Computed values

Crystal, Symmetry, Case, Method, Remark, Result
cubic BaSrNb2O6, "Fm-3m, no. 225", -, PBEsol+DMFT, -, electronic heat capacity coefficient γ 8.33 mJ/(mol K²)
SrPd3Ga5, Cmcm, -, r2SCAN meta-GGA, -, energy above hull 78 meV/atom; cohesive energy 3.72 eV/atom; states at Fermi level 0.34 per eV per atom; unenhanced Sommerfeld coefficient 7.20 mJ/(mol K²); density 7.39 g/cm³
"a-HfAlSiLaOxNy (Hf:Al:Si:La = 34:31:29:6, O:N = 87:13)", -, -, r²SCAN+rVV10, a learned potential made the glass, vibrational entropy at 300 K 1.98 k_B per atom; zero-point energy 84.8 meV/atom
monoclinic TiTa5, "P21/m, no. 11", -, r2SCAN meta-GGA, -, energy above hull 44 meV/atom; cohesive energy 7.37 eV/atom; states at Fermi level 1.41 per eV per atom; unenhanced Sommerfeld coefficient 19.86 mJ/(mol K²); density 14.75 g/cm³; formation energy with spin-orbit coupling 0.033 eV/atom
tetragonal Li2AgSn2, "I41/amd, no. 141", -, r2SCAN meta-GGA, -, energy above hull 0.0 meV/atom; cohesive energy 2.83 eV/atom; states at Fermi level 0.22 per eV per atom; unenhanced Sommerfeld coefficient 2.60 mJ/(mol K²); density 5.67 g/cm³; formation energy with spin-orbit coupling -0.326 eV/atom
orthorhombic Cr5Rh6Al, "Immm, no. 71", -, r2SCAN meta-GGA, -, cohesive energy 4.77 eV/atom; states at Fermi level 0.80 per eV per atom; unenhanced Sommerfeld coefficient 22.6 mJ/(mol K²); density 9.21 g/cm³
tetragonal Hf4CuAu, "P4/mmm, no. 123", -, r2SCAN meta-GGA, -, energy above hull 2 meV/atom; cohesive energy 5.77 eV/atom; states at Fermi level 0.48 per eV per atom; unenhanced Sommerfeld coefficient 6.78 mJ/(mol K²); density 13.88 g/cm³; formation energy with spin-orbit coupling -0.316 eV/atom
orthorhombic Ni2Cu, "Immm, no. 71", -, PBEsol+DMFT, -, electronic heat capacity coefficient γ 41.31 mJ/(mol K²)
orthorhombic Na4Zn2GeSi, "Amm2, no. 38", -, r2SCAN meta-GGA, -, energy above hull 0.0 meV/atom; cohesive energy 2.12 eV/atom; states at Fermi level 0.06 per eV per atom; unenhanced Sommerfeld coefficient 1.12 mJ/(mol K²); density 2.95 g/cm³
hexagonal Ca6PdSi2, "P-62m, no. 189", -, r2SCAN meta-GGA, -, energy above hull 105 meV/atom; cohesive energy 3.32 eV/atom; states at Fermi level 0.72 per eV per atom; unenhanced Sommerfeld coefficient 15.21 mJ/(mol K²); density 2.70 g/cm³
Au-substituted Cu10Sn3 (6 of 20 Cu sites), -, -, r2SCAN meta-GGA, -, volume change on forming from the elements -6.38 %; heat of formation -0.0199 eV/atom; energy above competing phases 0.069 eV/atom
cubic RuAu3, "Pm-3m, no. 221", -, PBEsol+DMFT, -, electronic heat capacity coefficient γ 18.824 mJ/(mol K²)
Y2C, Fd-3m, -, r2SCAN meta-GGA, -, energy above hull 17 meV/atom; cohesive energy 5.69 eV/atom; states at Fermi level 0.61 per eV per atom; unenhanced Sommerfeld coefficient 4.32 mJ/(mol K²); density 4.56 g/cm³
hexagonal NaBC, "P63/mmc, no. 194", -, "r²SCAN+rVV10, quasi-harmonic to first order, at constant pressure, with the electrons' part, if any", -, heat capacity at constant pressure at 300 K by r2SCAN 44.4 J/(mol K)
orthorhombic Co2Ge, "Pnma, no. 62", under uniaxial strain of +0.8% in the [010] direction, PBEsol+DMFT, -, electronic heat capacity coefficient γ 19.428 mJ/(mol K²)
cubic Y3ZrO, "Pm-3m, no. 221", -, r2SCAN meta-GGA, -, lowest optical phonon at the zone centre (negative if imaginary) 121.1 cm⁻¹; mean linear thermal expansion coefficient at 300 K 10.86 10⁻⁶/K; mean Grüneisen parameter at 300 K 1.409; heat capacity at constant pressure at 300 K 123.15 J/(mol K); entropy at 298.15 K 178.65 J/(mol K)
Co4Al3Si, P4/mmm, at 10 GPa, PBEsol+DMFT, -, electronic heat capacity coefficient γ 20.096 mJ/(mol K²)
KVWO6, Cc, -, "a learned potential, harmonic, at constant volume, without any electrons' part, on a structure that the potential relaxed and DFT didn't", -, harmonic heat capacity at 298 K by a learned potential 167.4 J/(mol K)
alpha-TiNBr, "Pmmn, no. 59", -, r²SCAN+rVV10, -, vibrational entropy (50 K) 8.1 J/(mol K); vibrational entropy (100 K) 23.4 J/(mol K); vibrational entropy (200 K) 51.3 J/(mol K); vibrational entropy (298 K) 73.5 J/(mol K); vibrational entropy (600 K) 119.7 J/(mol K); vibrational entropy (1000 K) 156.3 J/(mol K)
vacancy-ordered double perovskite Cs2TcCl6, Fm-3m, -, r²SCAN+rVV10, -, vibrational entropy (50 K) 62.1 J/(mol K); vibrational entropy (100 K) 146.7 J/(mol K); vibrational entropy (200 K) 270.0 J/(mol K); vibrational entropy (298 K) 351.9 J/(mol K); vibrational entropy (600 K) 504.0 J/(mol K); vibrational entropy (1000 K) 617.4 J/(mol K)
orthorhombic Sr2Au3P, "Fmmm, no. 69", -, r2SCAN meta-GGA, -, energy above hull 42 meV/atom; cohesive energy 3.75 eV/atom; states at Fermi level 0.35 per eV per atom; unenhanced Sommerfeld coefficient 4.92 mJ/(mol K²); density 9.04 g/cm³; formation energy with spin-orbit coupling -0.884 eV/atom
La2Pd4As3P, P-4m2, -, r2SCAN meta-GGA, -, energy above hull 14 meV/atom; cohesive energy 4.65 eV/atom; states at Fermi level 0.30 per eV per atom; unenhanced Sommerfeld coefficient 7.0 mJ/(mol K²); density 8.25 g/cm³
hexagonal HfZrNi4Al2, "P-6m2, no. 187", -, PBEsol+DMFT, -, electronic heat capacity coefficient γ 15.448 mJ/(mol K²)
tetragonal Nb2Co2Pd, "P4/mbm, no. 127", -, r2SCAN meta-GGA, -, energy above hull 51 meV/atom; cohesive energy 5.44 eV/atom; states at Fermi level 0.56 per eV per atom; unenhanced Sommerfeld coefficient 6.55 mJ/(mol K²); density 9.56 g/cm³